First-principles data

DFT (PBEsol) gives tetragonal Sc₈InS₄ (I4/m) a volume of 20.0 Å³ per atom. DFT (r2SCAN) predicts that tetragonal NbNi₁₄Si (P4/mmm) has a net moment of 0.00 μB per atom. r²SCAN + spin-orbit coupling predicts that conduction electrons in orthorhombic tin tetraborate (Pmn2₁) has a Seebeck coefficient at 600 K (doping 1e+18 per cm³) of -536 μV/K, a Seebeck coefficient at 600 K (doping 1e+19 per cm³) of -340 μV/K, a Seebeck coefficient at 600 K (doping 1e+20 per cm³) of -159 μV/K and a Seebeck coefficient at 600 K (doping 1e+21 per cm³) of -34 μV/K. DFT (r2SCAN) predicts that cubic NbMnCo₄ (F4̄3m) has a mean Bader charge (Nb) of 1.13 e, a mean Bader charge (Mn) of 0.49 e and a mean Bader charge (Co) of -0.40 e. DFT (r2SCAN) predicts that ZrTi3C2 (P-3m1) has an absorption of a small sphere in water (400 to 700 nm) of 13 μm²/μm³ and an absorption of a small sphere in water (700 to 1350 nm) of 7.8 μm²/μm³. DFT (PBEsol) predicts that TiHfAu (P4/nmm) has a calculated band gap of 0.00 eV. DFT (r2SCAN) gives orthorhombic V₂RuGa (Immm) (remark: The state that began with all its spins parallel has lost its moments, and lies 5.6 meV per spin above this order in r2SCAN, which is far less than parallel spins do in the model. So its spins don't follow the model, and none of these values can be relied on) a mean spins with what they induce (V) of 0.86 μB. r²SCAN+rVV10 with HSE06 band edges predicts that Ir(111) on In2O3(0001) (corundum structure) has an electron barrier of 0.348 eV.